Crystal & Symmetry & Functional & Remark & Result \\
\hline
AgSeO₃ & P2₁/m & PBEsol & - & cell volume V 242.6 Å³; number of atoms in the cell 20 \\
NaHf$_3$P$_4$ & R$\bar{3}$m & r²SCAN & - & cell volume V (hexagonal axes, 24 atoms) 468.5 Å³ \\
KCaMnO$_4$ & Cmcm & r2SCAN+U & - & cell volume V 415.5 Å³; number of atoms in the cell 28; volume per atom 14.84 Å³ \\
AgMg$_2$AlTe$_4$ & I$\bar{4}$2m & HSEsol & - & cell volume V 502.7 Å³; number of atoms in the cell 16 \\
PuGe$_3$ & Pm$\bar{3}$m & HISS & not the ground state & cell volume V (4 atoms) 76.95 Å³; volume per atom 19.24 Å³ \\
wurtzite cadmium sulfide & P6$_3$mc & r²SCAN & - & cell volume V (Z = 2) 101.9 Å³ \\
Ti3CS & Cmcm & r²SCAN & - & cell volume V (Z = 4) 258.2 Å³; volume per atom 12.91 Å³ \\
BaCaSnBi & Pmmm & r2SCAN+SOC & - & cell volume V (Z = 1) 136.6 Å³ \\